Calculated properties

Compound & Symmetry & Theory & Density [g/cm³] & Energy above competing phases [meV/atom] \\
\hline
Be$_{15}$PtSe$_{16}$ & C2/m, monoclinic & r2SCANh & 4.90 & 518 \\